- In0.5625Al0.4375As0.4375P0.5625/In0.625Al0.375P on GaAs(001): HSE06 + SOC conduction band discontinuity ΔE_c (positive if higher in the second layer) 0.009 eV, valence band discontinuity ΔE_v (positive if higher in the first layer) 0.275 eV, calculated energy gap of the first layer 1.901 eV, calculated energy gap of the second layer 2.185 eV
- AlAs0.6875Sb0.3125/GaP0.5Sb0.5 on InP(001): HSE06 + SOC conduction band discontinuity ΔE_c (positive if higher in the second layer) -0.040 eV, valence band discontinuity ΔE_v (positive if higher in the first layer) -0.416 eV, calculated energy gap of the first layer 1.523 eV, calculated energy gap of the second layer 1.067 eV
- indium arsenide–Ga0.8125In0.1875Sb heterointerface, pseudomorphic on InAs(001): HSE06 + SOC conduction band discontinuity ΔE_c (positive if higher in the second layer) 0.811 eV, valence band discontinuity ΔE_v (positive if higher in the first layer) -0.672 eV, calculated energy gap of the first layer 0.300 eV, calculated energy gap of the second layer 0.439 eV
- Ga0.375Al0.625As–Al0.25In0.75P heterointerface, pseudomorphic on GaAs(001): HSE06 + SOC conduction band discontinuity ΔE_c (positive if higher in the second layer) -0.143 eV, valence band discontinuity ΔE_v (positive if higher in the first layer) 0.190 eV, calculated energy gap of the first layer 1.955 eV, calculated energy gap of the second layer 2.002 eV
- indium arsenide–In0.625Al0.375As0.875Sb0.125 heterointerface, pseudomorphic on In0.75Al0.25As(001): HSE06 + SOC conduction band discontinuity ΔE_c (positive if higher in the second layer) 0.470 eV, valence band discontinuity ΔE_v (positive if higher in the first layer) 0.0899 eV, calculated energy gap of the first layer 0.316 eV, calculated energy gap of the second layer 0.875 eV
- Ge0.75Si0.25–Ge0.5Si0.5 heterointerface, pseudomorphic on Ge0.5Si0.5(110): HSE06 + SOC conduction band discontinuity ΔE_c (positive if higher in the second layer) -0.096 eV, valence band discontinuity ΔE_v (positive if higher in the first layer) 0.273 eV, calculated energy gap of the first layer 0.815 eV, calculated energy gap of the second layer 0.991 eV
- cadmium sulfide–Cd0.375Hg0.625S heterointerface, pseudomorphic on InP(001): HSE06 + SOC conduction band discontinuity ΔE_c (positive if higher in the second layer) -0.733 eV, valence band discontinuity ΔE_v (positive if higher in the first layer) -0.432 eV, calculated energy gap of the first layer 2.09 eV, calculated energy gap of the second layer 0.926 eV
- β-Ga1.75Al0.25O3–β-Al0.75In0.5Ga0.75O3 heterointerface, pseudomorphic on β-Ga2O3(001): a dielectric-dependent hybrid + SOC conduction band discontinuity ΔE_c (positive if higher in the second layer) -0.125 eV, calculated energy gap of the first layer 5.231 eV, calculated energy gap of the second layer 4.990 eV
- Al0.75Ga0.25As0.5625P0.4375–Al0.25In0.75P heterointerface, pseudomorphic on GaAs(001): HSE06 + SOC conduction band discontinuity ΔE_c (positive if higher in the second layer) 0.138 eV, valence band discontinuity ΔE_v (positive if higher in the first layer) -0.031 eV, calculated energy gap of the first layer 1.896 eV, calculated energy gap of the second layer 2.002 eV
- Ga0.0625In0.9375As–AlSb0.4375As0.5625 heterointerface, pseudomorphic on InAs(001): HSE06 + SOC conduction band discontinuity ΔE_c (positive if higher in the second layer) 1.01 eV, valence band discontinuity ΔE_v (positive if higher in the first layer) -0.000644 eV, calculated energy gap of the first layer 0.277 eV, calculated energy gap of the second layer 1.29 eV
- β-Ga2O3/β-Al0.75In0.25GaO3 on β-Al1.25Ga0.75O3(010): a dielectric-dependent hybrid + SOC conduction band discontinuity ΔE_c (positive if higher in the second layer) 0.514 eV, calculated energy gap of the first layer 5.26 eV, calculated energy gap of the second layer 5.68 eV
- Ga0.5625In0.4375P–germanium heterointerface, pseudomorphic on Ge(110): HSE06 + SOC (remark: this method failed a lab check: barrier for electrons) conduction band discontinuity ΔE_c (positive if higher in the second layer) -0.223 eV
- Al0.875Ga0.125As/Al0.125Ga0.875As on GaAs(001): HSE06 + SOC conduction band discontinuity ΔE_c (positive if higher in the second layer) -0.0883 eV, valence band discontinuity ΔE_v (positive if higher in the first layer) -0.437 eV, calculated energy gap of the first layer 1.96 eV, calculated energy gap of the second layer 1.44 eV
- In0.5625Ga0.4375As0.25Sb0.75–In0.375Al0.625As0.375Sb0.625 heterointerface, pseudomorphic on AlSb(001): HSE06 + SOC conduction band discontinuity ΔE_c (positive if higher in the second layer) 0.567 eV, valence band discontinuity ΔE_v (positive if higher in the first layer) 0.369 eV, calculated energy gap of the first layer 0.183 eV, calculated energy gap of the second layer 1.119 eV
- silver niobate–silver tantalate heterointerface, pseudomorphic on SrTiO3(001): a dielectric-dependent hybrid + SOC (remark: this method failed a lab check: barrier for electrons) conduction band discontinuity ΔE_c (positive if higher in the second layer) 0.792 eV
- Cd0.125Zn0.875Se–ZnTe0.5S0.5 heterointerface, pseudomorphic on GaAs(001): HSE06 + SOC conduction band discontinuity ΔE_c (positive if higher in the second layer) 0.512 eV, valence band discontinuity ΔE_v (positive if higher in the first layer) -0.497 eV, calculated energy gap of the first layer 2.139 eV, calculated energy gap of the second layer 2.154 eV